First-principles data

Q: What does r2SCAN+D3(BJ) give for Sr₃Cu₂AgAs₃ (space group R32)?
A: The unit-cell volume (hexagonal axes, Z = 3) is 618.4 Å³.

Task: estimate the MACE-MPA-0 (machine-learned potential) result for GST-124 (space group I-4m2).
Answer: unit-cell volume (14 atoms) 449.2 Å³ and volume per atom 32.09 Å³

Q: What does DFT-r2SCAN give for Pd₅InSi (space group P4/mmm)?
A: The unit-cell volume is 109.5 Å³ and the number of formula units Z is 1.

Q: What does PET-MAD-S 1.6 (machine-learned potential) give for Cd₂Mg₂STeSe₂ (space group Amm2)?
A: The unit-cell volume (16 atoms) is 451.1 Å³.